Simulation summary

[GGA-PBEsol] Hf2ZrC2N (I4mm, no. 107): bulk elastic modulus = 261 GPa
[r2SCAN+rVV10] elpasolite Cs2NaBiF6: total magnetic moment per atom = 0.00 μB per atom
[r2SCAN meta-GGA] Mo4MnSiB2 (I4/mcm, no. 140): total magnetic moment per atom = 0.00 μB per atom
[PBE+D3] In2AlP2As (I-4m2, no. 119): volume per atom = 25.0 A^3/atom
[HSE06 hybrid DFT] Li2AcSbS4 (C2, no. 5): calculated smallest direct gap = 1.97 eV, theoretical density = 4.32 g/cm³, energy relative to competing phases = 51 meV/atom
[GGA-PBEsol] InAlO3 (R3m), +2.4% biaxial strain in the (0001) plane, other dimensions held (remark: doubtful): hole effective mass mh* harmonically averaged over directions = 1.662 m0
[r2SCAN meta-GGA] ScCo2Be (Fm-3m, no. 225): total magnetic moment per atom = 0.00 μB per atom
[r2SCAN meta-GGA] L12 Pd3Au (Pm-3m) (remark: doubtful: it includes the strain energy of another functional's geometry): ΔH_mix from the Fm-3m end members Pd and Au = -61.96 meV/atom
[r2SCAN+U] GdCrO3 (Pnma): largest atomic magnetic moment = 6.85 μB, saturation magnetisation μ_0M_s = 0.00 T, magnetic energy difference ΔE = E_other − EFM (lowest-energy other order) = -25 meV per magnetic atom
[rev-vdW-DF2] InGaS2 (P63mc, no. 186): theoretical density = 4.25 g/cm³
[HSE06 hybrid DFT] SmI2Br (C2/m, no. 12) (remark: 4f levels left out): calculated electronic band gap = 3.58 eV
[r2SCAN+rVV10] BaHgGe2Se6 (P1, no. 1): theoretical density = 5.76 g/cm³, energy relative to competing phases = 3 meV/atom, cohesive energy = 3.49 eV atom⁻¹
[PET-OMAD, quasi-harmonic to first order (on a structure that the potential relaxed and DFT didn't)] ScTl (Pm-3m): direction-averaged linear CTE at room temperature (MLIP) = 18.5 ppm/°C, average Grüneisen parameter at room temperature from a machine-learning potential = 2.07, MLIP-predicted coefficient of thermal expansion αa at room temperature = 18.5 ppm/°C, coefficient of thermal expansion in the b direction at room temperature calculated with a machine learning interatomic potential = 18.5 ppm/°C, axial thermal expansivity (1/c)(dc/dT) at room temperature from an ML potential = 18.5 ppm/°C
[r2SCAN meta-GGA] LiNi2RhO6 (Cm, no. 8): theoretical density = 5.88 g/cm³, cohesive energy = 4.48 eV atom⁻¹, density of states at the Fermi level = 0.229 per eV per atom
[r2SCAN meta-GGA] Ti4CN3 (Pm-3m, no. 221): calculated electronic band gap = 0.00 eV
[GGA-PBEsol] ScIn3B2N6 (Cm, no. 8): calculated lowest direct band-gap energy E_dir = 0.505 eV
[r2SCAN+rVV10] Yb8Si11 (Imm2, no. 44), (011) facet: surface energy per unit area = 1.31 J/m²
[r2SCAN+rVV10] ZnHfN2 (P63mc, no. 186): ΔEf = -1.23 eV atom⁻¹
[r2SCAN meta-GGA] LiCoAl2 (Fm-3m): theoretical density = 4.05 g/cm³, energy relative to competing phases = 58 meV/atom, cohesive energy = 3.68 eV atom⁻¹, density of states at the Fermi level = 0.46 per eV per atom
[r2SCAN meta-GGA] Sc3AlO (Pm-3m, no. 221): r2SCAN plasma frequency = 3.73 eV, electrical resistivity of a square nanowire 8 nm wide at room temperature (r2SCAN) = 50.1 μΩ-cm, phonon contribution to the electrical resistivity at 77 K (Ziman formula) = 3.10 μΩ-cm, temperature coefficient of the phonon-limited resistivity at room temperature in r2SCAN = 0.40 % per K, Drude momentum relaxation time at room temperature calculated with r²SCAN = 11.2 fs, resistivity ratio of the least conductive to the most conductive direction at the r2SCAN level = 1
[r2SCAN meta-GGA] ZrNbTc (I4mm, no. 107): theoretical density = 8.70 g/cm³, energy relative to competing phases = 9 meV/atom, cohesive energy = 6.43 eV atom⁻¹, density of states at the Fermi level = 0.71 per eV per atom
[r2SCAN+rVV10] Ag2BiSbSe4 (R-3m, no. 166): volume per atom = 23.9 A^3/atom
[GGA-PBE] InScN2 (R3m, no. 160): minimum optical phonon frequency ω_min at the Γ point (imaginary modes negative) = 107.9 cm^-1
[r2SCAN meta-GGA] TiMoSn (P63/mmc, no. 194): ΔEf = 0.04 eV atom⁻¹
[r2SCAN+rVV10, averaged at 300 K] NaGeAs (P63mc, no. 186): direction-averaged hole mass = 0.38 m0
[r2SCAN meta-GGA] Pd3HgTlPb (P-6m2, no. 187): volume per atom = 21.5 A^3/atom
[r2SCAN+D4] N3S4Br (Cmcm, no. 63): theoretical density = 2.31 g/cm³, energy relative to competing phases = 423 meV/atom
[PET-OMAD-S+D3(BJ) (machine-learned potential)] HfSSe (P2/m, no. 10), 2D sheet, layer count 1: cleavage energy Ecl = 0.68 J/m²
[r2SCAN meta-GGA] Ta2Mo2Fe3 (P6/mmm, no. 191): largest atomic magnetic moment = 2.29 μB, saturation magnetisation μ_0M_s = 0.00 T, unsigned degree of spin polarisation at EF = 0.0 %, magnetic energy difference ΔE = E_other − EFM (lowest-energy other order) = -33.2 meV per magnetic atom
[r2SCAN meta-GGA] Ge2Sb2Te5 (Cm, no. 8), (010) facet, 6.0 Å thick film: surface energy per unit area = 0.11 J/m²
[HSE06@PBE] CaMg2As2 (P-3m1, no. 164): calculated lowest direct band-gap energy E_dir = 2.407 eV
[r2SCAN meta-GGA] MoVC (P3m1, no. 156), lattice parameters set to TaVC values: C13 = 85.16 GPa, C33 = 342.2 GPa, C44 = 92.67 GPa, unscreened plasma energy averaged over polarisation directions = 4.991 eV, intraband plasma energy for polarisation parallel to the basal plane = 4.764 eV, c-axis Drude plasma frequency = 5.416 eV